Simulation summary

r2SCAN meta-GGA gives CuNi5Mg2B2 in P4/mbm a d_NN(Ni–B) of 2.03 Å, a d_NN(Mg–B) of 2.42 Å and a d_NN(Ni–Cu) of 2.46 Å.